First-principles data

## PtTe$_{2}$ in P$\bar{3}$m1
PBEsol results
electrical resistivity due to phonon scattering at 300 K along the least resistive direction, with spin-orbit interaction: 19.61 micro-ohm cm
electrical resistivity anisotropy ratio (max/min) including spin-orbit coupling: 1.22
electrical resistivity due to phonon scattering at 77 K in the Ziman approximation, with spin-orbit interaction: 3.92 micro-ohm cm
phonon-limited temperature coefficient of resistivity α (300 K, SOC included): 0.350 % per K
Drude relaxation time at 300 K with spin-orbit coupling: 11.4 fs
ħω_p (PBEsol+SOC): 4.54 eV